Ni3Co2Te8 (space group C2/m) by r²SCAN -> net magnetization 0.00 μB per atom